Ca3ZnAl4O10 (Pca21) by DFT (r2SCAN) => bulk-to-shear modulus ratio 1.75, longitudinal sound velocity vL 7.49 km/s, transverse elastic wave velocity vt 4.27 km/s, average sound velocity 4.74 km/s, Debye temperature (ΘD) 604 K, theoretical minimum κL 1.6 W/(m K)
Sn2P2Se6 (P21/c, No. 14) by r²SCAN+rVV10 => bulk-to-shear modulus ratio 1.71, longitudinal sound velocity vL 3.00 km/s, transverse elastic wave velocity vt 1.72 km/s, average sound velocity 1.91 km/s, Debye temperature (ΘD) 193 K, theoretical minimum κL 0.41 W/(m K)
Pt5Zn4Al (P4/mmm, No. 123) by DFT (r2SCAN) (remark: metallic, and in good metals electrons carry most of the heat) => bulk-to-shear modulus ratio 2.63, longitudinal sound velocity vL 4.48 km/s, transverse elastic wave velocity vt 2.25 km/s, average sound velocity 2.53 km/s, Debye temperature (ΘD) 311 K, theoretical minimum κL 0.85 W/(m K)
ordered Sc2ZnGa0.5Al0.5 (R-3m, No. 166) by DFT (r2SCAN) (remark: metallic, and in good metals electrons carry most of the heat) => bulk-to-shear modulus ratio 1.60, longitudinal sound velocity vL 5.81 km/s, transverse elastic wave velocity vt 3.39 km/s, average sound velocity 3.76 km/s, Debye temperature (ΘD) 422 K, theoretical minimum κL 1.0 W/(m K)
Zn2GaAsO6 (C2/c, No. 15) by DFT (r2SCAN) => bulk-to-shear modulus ratio 2.73, longitudinal sound velocity vL 6.67 km/s, transverse elastic wave velocity vt 3.31 km/s, average sound velocity 3.71 km/s, Debye temperature (ΘD) 505 K, theoretical minimum κL 1.5 W/(m K)
DyPt8P2 (C2/m, No. 12) by DFT (r2SCAN) (remark: metallic, and in good metals electrons carry most of the heat) => bulk-to-shear modulus ratio 3.71, longitudinal sound velocity vL 4.01 km/s, transverse elastic wave velocity vt 1.79 km/s, average sound velocity 2.02 km/s, Debye temperature (ΘD) 237 K, theoretical minimum κL 0.66 W/(m K)
Cu4Au3Zn2 (P-1, No. 2) by DFT (r2SCAN) (remark: metallic, and in good metals electrons carry most of the heat) => bulk-to-shear modulus ratio 4.69, longitudinal sound velocity vL 3.84 km/s, transverse elastic wave velocity vt 1.56 km/s, average sound velocity 1.77 km/s, Debye temperature (ΘD) 218 K, theoretical minimum κL 0.67 W/(m K)
YInTeS (R3m, No. 160) by r²SCAN+rVV10 => bulk-to-shear modulus ratio 1.93, longitudinal sound velocity vL 3.25 km/s, transverse elastic wave velocity vt 1.80 km/s, average sound velocity 2.00 km/s, Debye temperature (ΘD) 193 K, theoretical minimum κL 0.40 W/(m K)
SiTe2 (P21/c) by r²SCAN+rVV10 => bulk-to-shear modulus ratio 1.87, longitudinal sound velocity vL 2.35 km/s, transverse elastic wave velocity vt 1.31 km/s, average sound velocity 1.46 km/s, Debye temperature (ΘD) 135 K, theoretical minimum κL 0.27 W/(m K)
Pd4Pt4Sn (I4/mmm, No. 139) by DFT (r2SCAN) (remark: metallic, and in good metals electrons carry most of the heat) => bulk-to-shear modulus ratio 3.92, longitudinal sound velocity vL 4.27 km/s, transverse elastic wave velocity vt 1.86 km/s, average sound velocity 2.11 km/s, Debye temperature (ΘD) 252 K, theoretical minimum κL 0.72 W/(m K)
ScP3O9 (Cc) by DFT (r2SCAN) => bulk-to-shear modulus ratio 1.19, longitudinal sound velocity vL 6.08 km/s, transverse elastic wave velocity vt 3.82 km/s, average sound velocity 4.21 km/s, Debye temperature (ΘD) 528 K, theoretical minimum κL 1.4 W/(m K)
Sr2MnTaO6 (P21/c) by r²SCAN+U => bulk-to-shear modulus ratio 2.01, longitudinal sound velocity vL 6.22 km/s, transverse elastic wave velocity vt 3.40 km/s, average sound velocity 3.79 km/s, Debye temperature (ΘD) 486 K, theoretical minimum κL 1.3 W/(m K)
La5Al4Br4 (I4/mcm, No. 140) by r²SCAN+rVV10 (remark: metallic, and in good metals electrons carry most of the heat) => bulk-to-shear modulus ratio 1.60, longitudinal sound velocity vL 4.26 km/s, transverse elastic wave velocity vt 2.49 km/s, average sound velocity 2.76 km/s, Debye temperature (ΘD) 275 K, theoretical minimum κL 0.58 W/(m K)
Y2MnScS6 (P21/c) by DFT (r2SCAN) => bulk-to-shear modulus ratio 2.17, longitudinal sound velocity vL 5.81 km/s, transverse elastic wave velocity vt 3.10 km/s, average sound velocity 3.47 km/s, Debye temperature (ΘD) 378 K, theoretical minimum κL 0.90 W/(m K)
Ca2Zn3InAl4 (P-4m2, No. 115) by DFT (r2SCAN) (remark: metallic, and in good metals electrons carry most of the heat) => bulk-to-shear modulus ratio 1.52, longitudinal sound velocity vL 5.38 km/s, transverse elastic wave velocity vt 3.19 km/s, average sound velocity 3.53 km/s, Debye temperature (ΘD) 386 K, theoretical minimum κL 0.88 W/(m K)
ordered Ba0.5Sr0.5InSn (P63/mmc, No. 194) by DFT (r2SCAN) (remark: metallic, and in good metals electrons carry most of the heat) => bulk-to-shear modulus ratio 1.50, longitudinal sound velocity vL 3.48 km/s, transverse elastic wave velocity vt 2.07 km/s, average sound velocity 2.29 km/s, Debye temperature (ΘD) 212 K, theoretical minimum κL 0.41 W/(m K)
Na2ZnSi3O8 (P21, No. 4) by DFT (r2SCAN) => bulk-to-shear modulus ratio 1.53, longitudinal sound velocity vL 5.63 km/s, transverse elastic wave velocity vt 3.33 km/s, average sound velocity 3.69 km/s, Debye temperature (ΘD) 471 K, theoretical minimum κL 1.3 W/(m K)
CrTiO4 (P21/c) by r²SCAN+U => bulk-to-shear modulus ratio 2.10, longitudinal sound velocity vL 9.33 km/s, transverse elastic wave velocity vt 5.04 km/s, average sound velocity 5.62 km/s, Debye temperature (ΘD) 778 K, theoretical minimum κL 2.3 W/(m K)
monoclinic Cd(OH)2 by DFT (r2SCAN) => bulk-to-shear modulus ratio 3.05, longitudinal sound velocity vL 4.33 km/s, transverse elastic wave velocity vt 2.07 km/s, average sound velocity 2.33 km/s, Debye temperature (ΘD) 322 K, theoretical minimum κL 1.0 W/(m K)
Bi3Te2Se (P-3m1, No. 164) by r²SCAN+rVV10 (remark: metallic, and in good metals electrons carry most of the heat) => bulk-to-shear modulus ratio 1.73, longitudinal sound velocity vL 2.72 km/s, transverse elastic wave velocity vt 1.55 km/s, average sound velocity 1.73 km/s, Debye temperature (ΘD) 160 K, theoretical minimum κL 0.31 W/(m K)
Sr(IO3)2 (P-1, No. 2) by DFT (r2SCAN) => bulk-to-shear modulus ratio 1.68, longitudinal sound velocity vL 3.68 km/s, transverse elastic wave velocity vt 2.12 km/s, average sound velocity 2.35 km/s, Debye temperature (ΘD) 277 K, theoretical minimum κL 0.69 W/(m K)
Mg14ZnNiO16 (Pmmm, No. 47) by r²SCAN+U => bulk-to-shear modulus ratio 1.32, longitudinal sound velocity vL 9.24 km/s, transverse elastic wave velocity vt 5.67 km/s, average sound velocity 6.26 km/s, Debye temperature (ΘD) 885 K, theoretical minimum κL 2.6 W/(m K)
Sc2NiGe3 (Cm, No. 8) by DFT (r2SCAN) (remark: metallic, and in good metals electrons carry most of the heat) => bulk-to-shear modulus ratio 2.42, longitudinal sound velocity vL 5.18 km/s, transverse elastic wave velocity vt 2.67 km/s, average sound velocity 2.99 km/s, Debye temperature (ΘD) 348 K, theoretical minimum κL 0.89 W/(m K)
Ti4AuSnN2 (P-6m2, No. 187) by DFT (r2SCAN) (remark: metallic, and in good metals electrons carry most of the heat) => bulk-to-shear modulus ratio 2.09, longitudinal sound velocity vL 5.95 km/s, transverse elastic wave velocity vt 3.22 km/s, average sound velocity 3.59 km/s, Debye temperature (ΘD) 446 K, theoretical minimum κL 1.2 W/(m K)
Au2Se (P4/nmm, No. 129) by r²SCAN+rVV10 => bulk-to-shear modulus ratio 2.60, longitudinal sound velocity vL 2.18 km/s, transverse elastic wave velocity vt 1.10 km/s, average sound velocity 1.23 km/s, Debye temperature (ΘD) 127 K, theoretical minimum κL 0.29 W/(m K)
Ca5Si2As (I4/mcm, No. 140) by DFT (r2SCAN) => bulk-to-shear modulus ratio 1.31, longitudinal sound velocity vL 5.89 km/s, transverse elastic wave velocity vt 3.62 km/s, average sound velocity 4.00 km/s, Debye temperature (ΘD) 400 K, theoretical minimum κL 0.83 W/(m K)
V4Fe5Al (P4/mmm, No. 123) by DFT (r2SCAN) (remark: metallic, and in good metals electrons carry most of the heat) => bulk-to-shear modulus ratio 1.08, longitudinal sound velocity vL 6.02 km/s, transverse elastic wave velocity vt 3.88 km/s, average sound velocity 4.25 km/s, Debye temperature (ΘD) 549 K, theoretical minimum κL 1.4 W/(m K)
C18H16CoN6O2S2 (P-1, No. 2) by r²SCAN+rVV10 => bulk-to-shear modulus ratio 2.76, longitudinal sound velocity vL 3.91 km/s, transverse elastic wave velocity vt 1.93 km/s, average sound velocity 2.17 km/s, Debye temperature (ΘD) 298 K, theoretical minimum κL 0.92 W/(m K)
PbTi2O6 (C2/m) by DFT (r2SCAN) => bulk-to-shear modulus ratio 2.44, longitudinal sound velocity vL 6.36 km/s, transverse elastic wave velocity vt 3.27 km/s, average sound velocity 3.67 km/s, Debye temperature (ΘD) 476 K, theoretical minimum κL 1.4 W/(m K)
Ti2NbAlC (P4/mmm) by DFT (r2SCAN) (remark: metallic, and in good metals electrons carry most of the heat) => bulk-to-shear modulus ratio 2.29, longitudinal sound velocity vL 7.39 km/s, transverse elastic wave velocity vt 3.88 km/s, average sound velocity 4.34 km/s, Debye temperature (ΘD) 526 K, theoretical minimum κL 1.4 W/(m K)
C20H16Br2 (P-1, No. 2) by r²SCAN+rVV10 => bulk-to-shear modulus ratio 2.48, longitudinal sound velocity vL 3.19 km/s, transverse elastic wave velocity vt 1.63 km/s, average sound velocity 1.83 km/s, Debye temperature (ΘD) 251 K, theoretical minimum κL 0.77 W/(m K)
NaLa(SeO3)2 (P21/c) by DFT (r2SCAN) => bulk-to-shear modulus ratio 1.89, longitudinal sound velocity vL 4.46 km/s, transverse elastic wave velocity vt 2.48 km/s, average sound velocity 2.76 km/s, Debye temperature (ΘD) 336 K, theoretical minimum κL 0.87 W/(m K)